According to DFT-r2SCAN, PuAcK₂O₆ (#14) has a distance to the next valence band of its spin of 0.00 eV. According to DFT-r2SCAN, HfZrBi (I4mm) has a reflectance (450 nm) of 58 %, a reflectance (550 nm) of 54 %, a reflectance (633 nm) of 53 % and a reflectance (650 nm) of 53 %. At the DFT-HSE06 level, a H monovacancy in C₆H₃N₂SBr (#2) (2i position, fractional coordinates 0.16, 0.39, 0.13) (remark: further charges may be stable) shows a transition level above valence band (0/-1) of 2.97 eV and a transition level below conduction band (0/-1) of 0.27 eV. According to r²SCAN+rVV10, C₁₄H₁₃N₃O₇ (#2) has an electron density of states mass of 13 m_e, an effective density of conduction states at 300 K of 1.2e+21 per cm³, a distance to the next conduction band of 0.01 eV, a hole mass of 8.1 m_e, a hole density of states mass of 7.9 m_e and an effective density of valence states at 300 K of 5.5e+20 per cm³. At the r²SCAN+U level, LiMn₃P₃O₁₂ (#15) shows an energy above hull of 19 meV/atom and a density of 3.52 g/cm³. According to r²SCAN+U, Mn₃AgO₈ (#12) (for T = 600 K) has a median free path (heat carriers) of 8.0 nm, a median speed (heat carriers) of 2.7 km/s and a median lifetime (heat carriers) of 2.8 ps. At the DFT-r2SCAN level, Cd₃MgSeTe₃ (#8) shows a hole mass (harmonic mean over directions) of 0.340 m_e. According to r²SCAN+rVV10, the (112̄) InSe₂ surface (#12) (outermost layer 2 Se, subsurface In) has a surface energy of 0.39 J/m². At the DFT-r2SCAN level, Zn₄Cu₂Li₃ (#164) shows a net magnetic moment of 0.00 μB per atom. According to r²SCAN+D3(BJ), TaTe₂H (#160) has a density of 8.866 g/cm³, a mean distance to the nearest neighbour of 2.450 Å, a lattice constant a of 3.592 Å, a lattice constant c of 21.98 Å and a mean distance from the Te site to its 6 nearest neighbours of 2.828 Å. According to DFT-r2SCAN, Rb2PaNpO6 (P4/mmm) has an energy above hull of 44 meV/atom, a cohesive energy of 6.06 eV/atom, a density of 7.45 g/cm³ and a formation energy with spin-orbit coupling of -3.148 eV/atom. At the DFT-r2SCAN level, the (131) surface of LaAu4Ge2 (Cmmm) shows a work function of 4.39 eV.